Simulation summary

CdMgSrP2 (space group No. 156) | r²SCAN+rVV10 | cell volume 116.4 Å³ | number of formula units Z 1 | volume per atom 23.28 Å³
CrLa3S6 (space group No. 58) | r2SCAN | cell volume (40 atoms) 906.8 Å³